Computed values

[r2SCAN meta-GGA] Sc3GeN [P4/mbm, no. 127]: magnetisation μ_0M = 0.12 T, P(E_F) = -11 %
[r2SCAN meta-GGA] Cs3RhF7 [P4/mbm, no. 127]: magnetisation μ_0M = 0.052 T